Simulation summary

tetragonal La7Bi2SbN2 (space group I4/mmm) by r2SCAN+rVV10 => cell volume V 678.2 Å³, number of atoms in the cell 24, volume per atom 28.26 Å³
hexagonal Re7CN2 (space group P63/mmc) by r2SCAN meta-GGA => cell volume 235.2 Å³, number of atoms in the cell 20, volume per atom 11.76 Å³
orthorhombic hafnium(IV) selenide (HfSe2) (space group Pca21) by WC => volume of the unit cell (12 atoms) 265.4 Å³, volume per atom 22.12 Å³
orthorhombic In2Sn5 (space group Immm) by r2SCAN meta-GGA => unit cell volume 388.4 Å³, number of formula units Z 2, volume per atom 27.75 Å³
NiAs-type PtSn (space group P63/mmc) by r2SCAN meta-GGA => unit-cell volume 80.93 Å³, number of formula units Z 2
FePd3 (space group P63/mmc) by r2SCAN meta-GGA => unit cell volume (Z = 2) 115.1 Å³, volume per atom 14.39 Å³
trigonal Zn8Ti6V6N9 (space group P-3) by r2SCAN meta-GGA => conventional cell volume (29 atoms) 323.9 Å³, volume per atom 11.17 Å³
tetragonal Ag2TeI4 (space group I4/m) by GFN1-xTB (tight binding) => conventional cell volume (Z = 2) 493.8 Å³
monoclinic Ag2Nb2S5 (space group P21/m) by r2SCAN+rVV10 => unit cell volume 1362 Å³, number of atoms in the cell 72, volume per atom 18.91 Å³
rhombohedral strontium fluorotitanate (SrTiF6) (space group R-3m) by r2SCAN meta-GGA => conventional cell volume (hexagonal axes, Z = 3) 309.8 Å³
tetragonal TiW5Al2 (space group P-4m2) by HSE12s => cell volume V 122.1 Å³, number of formula units Z 1, volume per atom 15.27 Å³
Zn4TeSeS2 (space group I-4) by r2SCAN meta-GGA => cell volume V 358.2 Å³, number of formula units Z 2, volume per atom 22.39 Å³